Calculated properties

Calculations on Hf2PdSb3 (P-4m2, no. 115) with MACE-MPA-0 (machine-learned potential) yield a frequency of the lowest Γ-point optical mode (negative values denote imaginary frequencies) of 33.19 1/cm. With r²SCAN+rVV10, we obtain for Cd2MnI5Cl (Cm, no. 8) a frequency of the lowest Γ-point optical mode (negative values denote imaginary frequencies) of 38.05 1/cm.